First-principles data

crystal; symmetry; case; functional; ΔV/V0 [%]
tetragonal thallium indium ditelluride; I4/mcm, No. 140; at 4.5 gigapascals; r2SCAN; -12.85
IrRhPt10; I4/mmm; at 3 GPa; r2SCAN; -1.043
CuRh5Al9; R3; at 3 GPa; r2SCAN; -1.893
trigonal Br₆CsGeSc; P312, No. 149; at 2 gigapascals; r2SCAN; -13.64